DFT results

r2SCAN meta-GGA predicts that FeTiSi₂ (Immm) has an E_hull of 0.0 meV atom⁻¹, an E_coh of 5.24 eV atom⁻¹, a total DOS at the Fermi energy of 0.43 per eV per atom, a γ_bare of 4.04 mJ/(mol K²) and a mass per unit volume of 5.21 g cm⁻³.

r2SCAN meta-GGA gives Cu₂NbTiGe₄ (P4mm) an E_hull of 0.0 meV atom⁻¹, an E_coh of 4.62 eV atom⁻¹, a total DOS at the Fermi energy of 0.20 per eV per atom, a γ_bare of 3.68 mJ/(mol K²) and a mass per unit volume of 7.73 g cm⁻³.

PBEsol+DMFT gives HfNb2N3 (P-6m2) a Sommerfeld coefficient γ of 3.834 mJ/(mol K²).

PET-OMAD-S (machine-learned potential) predicts that K7NaSe4 (P-43m) has an average linear thermal expansion coefficient at 300 K of 33.80 ×10⁻⁶ K⁻¹, a heat-capacity-weighted average of the mode Grüneisen parameters at 300 K of 1.611, a C_p at 300 K of 307.2 J/(mol K) and a third-law entropy at 298.15 K of 534.5 J/(mol K).

r2SCAN meta-GGA gives GaPdNiSr (R3m) an E_hull of 55 meV atom⁻¹, an E_coh of 3.86 eV atom⁻¹, a total DOS at the Fermi energy of 0.50 per eV per atom, a γ_bare of 4.72 mJ/(mol K²) and a mass per unit volume of 6.43 g cm⁻³.

r2SCAN meta-GGA predicts that Ca5Ni2 (C2/c) has an E_hull of 59 meV atom⁻¹, an E_coh of 2.83 eV atom⁻¹, a total DOS at the Fermi energy of 0.59 per eV per atom, a γ_bare of 9.80 mJ/(mol K²) and a mass per unit volume of 2.63 g cm⁻³.

r2SCAN meta-GGA predicts that GeSi4 (Imma) has a softest optical mode frequency at q = 0 (negative if unstable) of 82.79 cm⁻¹, an average linear thermal expansion coefficient at 300 K of 2.861 ×10⁻⁶ K⁻¹, a heat-capacity-weighted average of the mode Grüneisen parameters at 300 K of 0.483, a C_p at 300 K of 102.10 J/(mol K) and a third-law entropy at 298.15 K of 108.40 J/(mol K).

PBEsol+DMFT predicts that RuFe₂CrNb₂ (C2/m) has a Sommerfeld coefficient γ of 22.794 mJ/(mol K²).